SrCuBiSe₃ (strontium copper bismuth selenide) in P2₁/m / PET-OMAD-S+D3(BJ) (machine-learned potential) / unit cell volume (12 atoms) 291.9 Å³
defect chalcopyrite HgGa₂S₄ in I4̄ / GGA-PBE / unit cell volume 335.1 Å³ / number of formula units Z 2
rutile GeO2 in P42/mnm / DFT-LDA / unit cell volume 55.19 Å³ / number of atoms in the cell 6 / volume per atom 9.199 Å³
Na2PbSnCl6 in R3 / DFT-LDA / unit cell volume (hexagonal axes) 784.8 Å³ / number of formula units Z 3 / volume per atom 26.16 Å³
ZrS2 in R-3m / DFT-LDA / unit-cell volume (hexagonal axes, Z = 3) 195.4 Å³
CrB-type TaB / PET-MAD-S 1.6 (machine-learned potential) / volume of the conventional unit cell (8 atoms) 89.82 Å³ / volume per atom 11.23 Å³
La2In2Si3Ge in P3m1 / MACE-MPA-0 (machine-learned potential) / unit cell volume (8 atoms) 193.0 Å³
CaNb₂S₆ (calcium niobium sulfide) in P1̄ / r²SCAN / unit cell volume (Z = 8) 1577 Å³ / volume per atom 21.90 Å³